At the HSE06 + spin-orbit coupling level, positive charge carriers (holes) in As₄BeCdSi₂ (space group I-4, No. 82) shows a highest power factor over relaxation time (300 K) of 11 ×10¹⁰ W/(m K² s), a highest power factor over relaxation time (600 K) of 40 ×10¹⁰ W/(m K² s) and a highest power factor over relaxation time (900 K) of 73 ×10¹⁰ W/(m K² s).
At the HSE06 + spin-orbit coupling level, n-type carriers in MgN₂Zr (space group I4₁/amd, No. 141) shows a highest power factor over relaxation time (300 K) of 3.4 ×10¹⁰ W/(m K² s), a highest power factor over relaxation time (600 K) of 9.4 ×10¹⁰ W/(m K² s) and a highest power factor over relaxation time (900 K) of 17 ×10¹⁰ W/(m K² s).
At the r2SCAN + spin-orbit coupling level, holes in TiSnF6 (space group C2/c) shows a highest power factor over relaxation time (300 K) of 13 ×10¹⁰ W/(m K² s).
At the HSE06 + spin-orbit coupling level, n-type carriers in CaO₆Sr₂W (space group I4/m, No. 87) shows a highest power factor over relaxation time (300 K) of 14 ×10¹⁰ W/(m K² s), a highest power factor over relaxation time (600 K) of 38 ×10¹⁰ W/(m K² s) and a highest power factor over relaxation time (900 K) of 53 ×10¹⁰ W/(m K² s).
According to HSE06 + spin-orbit coupling, positive charge carriers (holes) in Mg₅SSe₄ (space group Immm, No. 71) has a highest power factor over relaxation time (300 K) of 6.5 ×10¹⁰ W/(m K² s), a highest power factor over relaxation time (600 K) of 21 ×10¹⁰ W/(m K² s) and a highest power factor over relaxation time (900 K) of 42 ×10¹⁰ W/(m K² s).
According to HSE06 + spin-orbit coupling, electrons in PdGeO4 (space group C2/m) has a highest power factor over relaxation time (300 K) of 14 ×10¹⁰ W/(m K² s), a highest power factor over relaxation time (600 K) of 32 ×10¹⁰ W/(m K² s) and a highest power factor over relaxation time (900 K) of 63 ×10¹⁰ W/(m K² s).
According to r2SCAN + spin-orbit coupling, n-type carriers in CsCuO (space group Cmcm, No. 63) (remark: The undoped crystal's own electrons and holes change the coefficient by 10 μV/K or more up to 10¹⁸ per cm³ at 900 K, and the second set's often at heavier doping and lower temperature too. Those values hang on the gap, and on giving electrons and holes the same relaxation time. r2SCAN usually makes a gap too narrow. HSE06 gives these bands a gap of 2.20 eV) has a highest power factor over relaxation time (300 K) of 11 ×10¹⁰ W/(m K² s), a highest power factor over relaxation time (600 K) of 27 ×10¹⁰ W/(m K² s) and a highest power factor over relaxation time (900 K) of 44 ×10¹⁰ W/(m K² s).
At the HSE06 + spin-orbit coupling level, n-type carriers in HfNbO₁₂P₃ (space group R3c, No. 161) shows a highest power factor over relaxation time (300 K) of 12 ×10¹⁰ W/(m K² s), a highest power factor over relaxation time (600 K) of 11 ×10¹⁰ W/(m K² s) and a highest power factor over relaxation time (900 K) of 9.1 ×10¹⁰ W/(m K² s).
At the HSE06 + spin-orbit coupling level, positive charge carriers (holes) in GeLa₂MgO₆ (space group R-3, No. 148) shows a highest power factor over relaxation time (300 K) of 51 ×10¹⁰ W/(m K² s), a highest power factor over relaxation time (600 K) of 67 ×10¹⁰ W/(m K² s) and a highest power factor over relaxation time (900 K) of 71 ×10¹⁰ W/(m K² s).
At the r2SCAN + spin-orbit coupling level, positive charge carriers (holes) in BN (space group P-6m2, No. 187) shows a highest power factor over relaxation time (300 K) of 26 ×10¹⁰ W/(m K² s), a highest power factor over relaxation time (600 K) of 57 ×10¹⁰ W/(m K² s) and a highest power factor over relaxation time (900 K) of 89 ×10¹⁰ W/(m K² s).
At the r2SCAN + spin-orbit coupling level, positive charge carriers (holes) in Ag₃C₆CoN₆ (space group P-31m, No. 162) shows a highest power factor over relaxation time (300 K) of 8.9 ×10¹⁰ W/(m K² s), a highest power factor over relaxation time (600 K) of 16 ×10¹⁰ W/(m K² s) and a highest power factor over relaxation time (900 K) of 19 ×10¹⁰ W/(m K² s).
At the HSE06 + spin-orbit coupling level, n-type carriers in NiSe₇Ta₂ (space group C2/m, No. 12) shows a highest power factor over relaxation time (300 K) of 2.3 ×10¹⁰ W/(m K² s), a highest power factor over relaxation time (600 K) of 5.4 ×10¹⁰ W/(m K² s) and a highest power factor over relaxation time (900 K) of 7.1 ×10¹⁰ W/(m K² s).
At the HSE06 + spin-orbit coupling level, n-type carriers in CdKN₃O₆ (space group R3, No. 146) (remark: The electrons are so heavy that they may hop rather than move in bands, which the calculation assumes) shows a highest power factor over relaxation time (300 K) of 5.6 ×10¹⁰ W/(m K² s), a highest power factor over relaxation time (600 K) of 4.3 ×10¹⁰ W/(m K² s) and a highest power factor over relaxation time (900 K) of 3.6 ×10¹⁰ W/(m K² s).
According to HSE06 + spin-orbit coupling, n-type carriers in BaGe₃Mg₄ (space group P4/mmm, No. 123) has a highest power factor over relaxation time (600 K) of 13 ×10¹⁰ W/(m K² s) and a highest power factor over relaxation time (900 K) of 26 ×10¹⁰ W/(m K² s).
At the r2SCAN + spin-orbit coupling level, holes in chalcopyrite CdSiAs2 (space group I-42d) shows a highest power factor over relaxation time (300 K) of 13 ×10¹⁰ W/(m K² s), a highest power factor over relaxation time (600 K) of 37 ×10¹⁰ W/(m K² s) and a highest power factor over relaxation time (900 K) of 57 ×10¹⁰ W/(m K² s).
According to HSE06 + spin-orbit coupling, holes in NaClO4·2H2O (space group P-1) (remark: The holes are so heavy that they may hop rather than move in bands, which the calculation assumes) has a highest power factor over relaxation time (300 K) of 4.4 ×10¹⁰ W/(m K² s), a highest power factor over relaxation time (600 K) of 3.9 ×10¹⁰ W/(m K² s) and a highest power factor over relaxation time (900 K) of 3.2 ×10¹⁰ W/(m K² s).
At the HSE06 + spin-orbit coupling level, holes in HgCd2Se2S (space group Cmc21) shows a highest power factor over relaxation time (300 K) of 5.9 ×10¹⁰ W/(m K² s), a highest power factor over relaxation time (600 K) of 21 ×10¹⁰ W/(m K² s) and a highest power factor over relaxation time (900 K) of 40 ×10¹⁰ W/(m K² s).
At the HSE06 + spin-orbit coupling level, positive charge carriers (holes) in BaC₂Ni (space group Amm2, No. 38) shows a highest power factor over relaxation time (with a coefficient of at least 100 microvolt per K, 300 K) of 6.3 ×10¹⁰ W/(m K² s).
According to r2SCAN + spin-orbit coupling, holes in LiNbO3-type PbZnO3 (space group R3c) (remark: The undoped crystal's own electrons and holes change the coefficient by 10 μV/K or more up to 10¹⁹ per cm³ at 300 K, up to 10²⁰ at 600 K and up to 10²¹ at 900 K, and the second set's often at heavier doping and lower temperature too. Those values, of which some even have their sign reversed, hang on the gap, and on giving electrons and holes the same relaxation time. r2SCAN usually makes a gap too narrow. HSE06 gives these bands a gap of 1.19 eV) has a highest power factor over relaxation time (300 K) of 28 ×10¹⁰ W/(m K² s), a highest power factor over relaxation time (600 K) of 41 ×10¹⁰ W/(m K² s) and a highest power factor over relaxation time (900 K) of 39 ×10¹⁰ W/(m K² s).
According to HSE06 + spin-orbit coupling, positive charge carriers (holes) in AsCuSSi (space group R3m, No. 160) has a highest power factor over relaxation time (300 K) of 9.8 ×10¹⁰ W/(m K² s), a highest power factor over relaxation time (600 K) of 25 ×10¹⁰ W/(m K² s) and a highest power factor over relaxation time (900 K) of 42 ×10¹⁰ W/(m K² s).
According to HSE06 + spin-orbit coupling, n-type carriers in AuTe₂Y (space group Amm2, No. 38) has a highest power factor over relaxation time (300 K) of 0.076 ×10¹⁰ W/(m K² s), a highest power factor over relaxation time (600 K) of 0.17 ×10¹⁰ W/(m K² s) and a highest power factor over relaxation time (900 K) of 0.38 ×10¹⁰ W/(m K² s).
According to HSE06 + spin-orbit coupling, holes in ZrSnTe (space group P4/nmm) has a highest power factor over relaxation time (300 K) of 46 ×10¹⁰ W/(m K² s) and a highest power factor over relaxation time (600 K) of 59 ×10¹⁰ W/(m K² s).
At the HSE06 + spin-orbit coupling level, positive charge carriers (holes) in P₂Se₆Te (space group R3, No. 146) shows a highest power factor over relaxation time (300 K) of 13 ×10¹⁰ W/(m K² s), a highest power factor over relaxation time (600 K) of 30 ×10¹⁰ W/(m K² s) and a highest power factor over relaxation time (900 K) of 37 ×10¹⁰ W/(m K² s).
According to HSE06 + spin-orbit coupling, n-type carriers in BBaLiS₃ (space group P2₁/c, No. 14) has a highest power factor over relaxation time (300 K) of 3.6 ×10¹⁰ W/(m K² s), a highest power factor over relaxation time (600 K) of 9.4 ×10¹⁰ W/(m K² s) and a highest power factor over relaxation time (900 K) of 16 ×10¹⁰ W/(m K² s).